DFT results

- CuNb₃O₈ (P-1): DFT-r2SCAN decomposition energy (negative if stable) 18 meV/atom
- Au₃Si₄P₄H (P6₃mc): DFT-r2SCAN (remark: with spin-orbit coupling) decomposition energy (negative if stable) 31 meV/atom
- BaYbFe₆Pt₂Sb₂₄ (R-3): DFT-r2SCAN (remark: with spin-orbit coupling) decomposition energy (negative if stable) 33 meV/atom
- Ag₂TiNbS₄ (P3): r2SCAN+rVV10 decomposition energy (negative if stable) 17 meV/atom, DOS(EF) 0.28 per eV per atom
- Ca₄IrIn (F-43m): DFT-r2SCAN (remark: with spin-orbit coupling) decomposition energy (negative if stable) 55 meV/atom